Computed values

According to r²SCAN, Sc2InSn2 (P4/mbm, No. 127) has a ħω_p (intraband, unscreened) of 3.37 eV, a lowest principal unscreened plasma frequency of 2.98 eV, a lowest plasmon energy of 13.52 eV, a solar absorptivity of the opaque material of 42 %, a luminous transmittance of a 10 nm thick film of 17 % and a width of the hyperbolic frequency range of 0.00 eV.
According to r²SCAN, Cu4Au3 (I4/mmm, No. 139) has a ħω_p (intraband, unscreened) of 7.99 eV, a lowest principal unscreened plasma frequency of 7.52 eV, a −Re(ε)/Im(ε) at a wavelength of 633 nm of 1.5, a solar absorptivity of the opaque material of 21 %, a luminous transmittance of a 10 nm thick film of 41 % and a width of the hyperbolic frequency range of 0.00 eV.
At the r²SCAN level, ScMg4Pt15 (P4/mmm, No. 123) shows a ħω_p (intraband, unscreened) of 5.31 eV, a lowest principal unscreened plasma frequency of 4.48 eV, a lowest plasmon energy of 20.24 eV, a −Re(ε)/Im(ε) at a wavelength of 633 nm of 0.01, a solar absorptivity of the opaque material of 33 % and a luminous transmittance of a 10 nm thick film of 14 %.
According to r²SCAN, Co3Pt5 (P4/mmm) has a ħω_p (intraband, unscreened) of 6.67 eV, a lowest principal unscreened plasma frequency of 5.09 eV, a −Re(ε)/Im(ε) at a wavelength of 633 nm of 0.59, a solar absorptivity of the opaque material of 28 %, a luminous transmittance of a 10 nm thick film of 17 % and a width of the hyperbolic frequency range of 0.00 eV.
At the r²SCAN level, NbNi6In (P4/mmm, No. 123) shows a ħω_p (intraband, unscreened) of 2.33 eV, a lowest principal unscreened plasma frequency of 2.20 eV, a lowest plasmon energy of 14.42 eV, a −Re(ε)/Im(ε) at a wavelength of 633 nm of 0.45, a solar absorptivity of the opaque material of 34 % and a luminous transmittance of a 10 nm thick film of 17 %.
According to r²SCAN, Y2TaRu5Si2 (P4/mbm, No. 127) has a ħω_p (intraband, unscreened) of 2.55 eV, a lowest principal unscreened plasma frequency of 2.36 eV, a lowest plasmon energy of 19.78 eV, a solar absorptivity of the opaque material of 51 %, a luminous transmittance of a 10 nm thick film of 20 % and a width of the hyperbolic frequency range of 0.00 eV.
At the r²SCAN level, Sc3Ir2Sn3 (P-62m, No. 189) shows a ħω_p (intraband, unscreened) of 3.99 eV, a lowest principal unscreened plasma frequency of 3.29 eV, a lowest plasmon energy of 15.14 eV, a −Re(ε)/Im(ε) at a wavelength of 633 nm of 0.13, a solar absorptivity of the opaque material of 39 % and a luminous transmittance of a 10 nm thick film of 26 %.
According to r2SCAN+rVV10, La4PSeS2 (P2/m, No. 10) has a ħω_p (intraband, unscreened) of 4.15 eV, a lowest principal unscreened plasma frequency of 3.68 eV, a lowest plasmon energy of 1.91 eV, an extent of the optically clear region above the plasmon energy of 0.00 eV, a solar absorptivity of the opaque material of 48 % and a luminous transmittance of a 10 nm thick film of 81 %.
At the r²SCAN level, NbWIrPt (Pmmm) shows a ħω_p (intraband, unscreened) of 6.56 eV, a lowest principal unscreened plasma frequency of 6.32 eV, a lowest plasmon energy of 13.95 eV, a solar absorptivity of the opaque material of 38 %, a luminous transmittance of a 10 nm thick film of 13 % and a width of the hyperbolic frequency range of 0.00 eV.
According to r2SCAN+rVV10, KHf2S4 (P2/m) has a ħω_p (intraband, unscreened) of 3.05 eV, a lowest principal unscreened plasma frequency of 0.61 eV, a lowest plasmon energy of 1.48 eV, an extent of the optically clear region above the plasmon energy of 1.11 eV, a solar absorptivity of the opaque material of 68 % and a luminous transmittance of a 10 nm thick film of 91 %.
According to r2SCAN+rVV10, Ba4AgTe3 (Pmmm, No. 47) has a ħω_p (intraband, unscreened) of 1.73 eV, a lowest principal unscreened plasma frequency of 1.44 eV, a lowest plasmon energy of 0.92 eV, an extent of the optically clear region above the plasmon energy of 1.41 eV, a solar absorptivity of the opaque material of 78 % and a luminous transmittance of a 10 nm thick film of 76 %.
At the r²SCAN level, Ta3NbC (C2/m, No. 12) shows a ħω_p (intraband, unscreened) of 5.15 eV, a lowest principal unscreened plasma frequency of 3.19 eV, a lowest plasmon energy of 22.02 eV, a −Re(ε)/Im(ε) at a wavelength of 633 nm of 0.05, a solar absorptivity of the opaque material of 40 % and a luminous transmittance of a 10 nm thick film of 21 %.
At the r²SCAN level, Ba3Pd4Ag2 (C2/m, No. 12) shows a ħω_p (intraband, unscreened) of 3.00 eV, a lowest principal unscreened plasma frequency of 2.40 eV, a lowest plasmon energy of 6.41 eV, a solar absorptivity of the opaque material of 51 %, a luminous transmittance of a 10 nm thick film of 39 % and a width of the hyperbolic frequency range of 0.00 eV.
At the r2SCAN+rVV10 level, Sc2InTe4 (Cmcm, No. 63) shows a ħω_p (intraband, unscreened) of 1.52 eV, a lowest principal unscreened plasma frequency of 0.72 eV, a lowest plasmon energy of 15.72 eV, an interband transition threshold of 0.50 eV, a solar absorptivity of the opaque material of 59 % and a luminous transmittance of a 10 nm thick film of 27 %.
At the r²SCAN level, Cr5Ir (P4/mmm, No. 123) shows a ħω_p (intraband, unscreened) of 2.65 eV, a lowest principal unscreened plasma frequency of 2.18 eV, a lowest plasmon energy of 20.51 eV, a solar absorptivity of the opaque material of 44 %, a luminous transmittance of a 10 nm thick film of 13 % and a width of the hyperbolic frequency range of 0.00 eV.
According to r²SCAN, Pt7InAs2 (I4/mmm) has a ħω_p (intraband, unscreened) of 4.79 eV, a lowest principal unscreened plasma frequency of 4.62 eV, a lowest plasmon energy of 18.51 eV, a −Re(ε)/Im(ε) at a wavelength of 633 nm of 0.14, a solar absorptivity of the opaque material of 38 % and a luminous transmittance of a 10 nm thick film of 21 %.
At the r²SCAN level, YTiRh2 (P4/mmm) shows a ħω_p (intraband, unscreened) of 4.31 eV, a lowest principal unscreened plasma frequency of 4.12 eV, a lowest plasmon energy of 11.18 eV, a solar absorptivity of the opaque material of 44 %, a luminous transmittance of a 10 nm thick film of 24 % and a width of the hyperbolic frequency range of 0.00 eV.
According to r²SCAN, ScZrGa6 (P4/mmm, No. 123) has a ħω_p (intraband, unscreened) of 5.98 eV, a lowest principal unscreened plasma frequency of 5.82 eV, a lowest plasmon energy of 14.90 eV, a −Re(ε)/Im(ε) at a wavelength of 633 nm of 0.04, a solar absorptivity of the opaque material of 32 % and a luminous transmittance of a 10 nm thick film of 15 %.
According to r2SCAN+rVV10, Ni5SbSe2 (I4/mmm, No. 139) has a ħω_p (intraband, unscreened) of 3.56 eV, a lowest principal unscreened plasma frequency of 1.40 eV, a lowest plasmon energy of 18.50 eV, a −Re(ε)/Im(ε) at a wavelength of 633 nm of 0.35, a solar absorptivity of the opaque material of 42 % and a luminous transmittance of a 10 nm thick film of 31 %.
At the r²SCAN level, ZrNi4Zn8 (I4/mmm, No. 139) shows a ħω_p (intraband, unscreened) of 3.94 eV, a lowest principal unscreened plasma frequency of 3.50 eV, a lowest plasmon energy of 13.71 eV, a −Re(ε)/Im(ε) at a wavelength of 633 nm of 0.19, a solar absorptivity of the opaque material of 36 % and a luminous transmittance of a 10 nm thick film of 26 %.
According to r²SCAN, Ta5Al3 (C2/m, No. 12) has a ħω_p (intraband, unscreened) of 2.72 eV, a lowest principal unscreened plasma frequency of 2.22 eV, a lowest plasmon energy of 20.38 eV, a solar absorptivity of the opaque material of 44 %, a luminous transmittance of a 10 nm thick film of 20 % and a width of the hyperbolic frequency range of 0.00 eV.
At the r²SCAN level, Sr2IrInN (P4/mmm, No. 123) shows a ħω_p (intraband, unscreened) of 4.99 eV, a lowest principal unscreened plasma frequency of 4.66 eV, a lowest plasmon energy of 12.31 eV, a −Re(ε)/Im(ε) at a wavelength of 633 nm of 1.5, a solar absorptivity of the opaque material of 35 % and a luminous transmittance of a 10 nm thick film of 53 %.
At the r²SCAN level, D03 FeCo3 shows a ħω_p (intraband, unscreened) of 8.14 eV, a solar absorptivity of the opaque material of 32 %, a luminous transmittance of a 10 nm thick film of 24 % and an average interband ε₂ between 800 and 2500 nm of 9.2.
At the r²SCAN level, BaAlGe3 (Fmm2, No. 42) shows a ħω_p (intraband, unscreened) of 5.67 eV, a lowest principal unscreened plasma frequency of 1.61 eV, a lowest plasmon energy of 12.57 eV, a solar absorptivity of the opaque material of 40 %, a luminous transmittance of a 10 nm thick film of 21 % and a width of the hyperbolic frequency range of 0.88 eV.
At the r²SCAN level, Ta2Ni3Rh3 (Pmmm) shows a ħω_p (intraband, unscreened) of 3.30 eV, a lowest principal unscreened plasma frequency of 2.87 eV, a lowest plasmon energy of 9.60 eV, a solar absorptivity of the opaque material of 40 %, a luminous transmittance of a 10 nm thick film of 9 % and a width of the hyperbolic frequency range of 0.00 eV.
According to r²SCAN, Ca4RhAg (P4/mmm) has a ħω_p (intraband, unscreened) of 2.91 eV, a lowest plasmon energy of 9.02 eV, a −Re(ε)/Im(ε) at a wavelength of 633 nm of 0.90, a solar absorptivity of the opaque material of 39 %, a luminous transmittance of a 10 nm thick film of 43 % and a width of the hyperbolic frequency range of 0.00 eV.
According to r2SCAN+rVV10, Y3Sb2Se (Immm) has a ħω_p (intraband, unscreened) of 3.97 eV, a lowest principal unscreened plasma frequency of 3.87 eV, a lowest plasmon energy of 1.16 eV, an extent of the optically clear region above the plasmon energy of 0.00 eV, a solar absorptivity of the opaque material of 61 % and a luminous transmittance of a 10 nm thick film of 44 %.
At the r²SCAN level, ZnGa5 (P4/mmm, No. 123) shows a ħω_p (intraband, unscreened) of 11.12 eV, a lowest principal unscreened plasma frequency of 10.37 eV, a lowest plasmon energy of 13.65 eV, a −Re(ε)/Im(ε) at a wavelength of 633 nm of 3.4, a solar absorptivity of the opaque material of 7 % and a luminous transmittance of a 10 nm thick film of 8 %.
At the r²SCAN level, HoCoIn5 (P4/mmm) shows a ħω_p (intraband, unscreened) of 4.41 eV, a lowest principal unscreened plasma frequency of 3.52 eV, a lowest plasmon energy of 12.59 eV, a solar absorptivity of the opaque material of 39 %, a luminous transmittance of a 10 nm thick film of 12 % and a width of the hyperbolic frequency range of 0.00 eV.
At the r²SCAN level, SrNiP (P63/mmc, No. 194) shows a ħω_p (intraband, unscreened) of 4.36 eV, a lowest principal unscreened plasma frequency of 0.81 eV, a lowest plasmon energy of 14.35 eV, a −Re(ε)/Im(ε) at a wavelength of 633 nm of 0.06 and a solar absorptivity of the opaque material of 47 %.
According to r2SCAN+rVV10, La3CoBi (I4/mcm, No. 140) has a ħω_p (intraband, unscreened) of 2.60 eV, a lowest principal unscreened plasma frequency of 2.53 eV, a lowest plasmon energy of 9.66 eV, a solar absorptivity of the opaque material of 49 %, a luminous transmittance of a 10 nm thick film of 29 % and a width of the hyperbolic frequency range of 0.00 eV.
At the r²SCAN level, La2Cu3AlGe4 (P-4m2) shows a ħω_p (intraband, unscreened) of 3.08 eV, a lowest principal unscreened plasma frequency of 1.48 eV, a lowest plasmon energy of 14.64 eV, a solar absorptivity of the opaque material of 44 %, a luminous transmittance of a 10 nm thick film of 20 % and a width of the hyperbolic frequency range of 0.00 eV.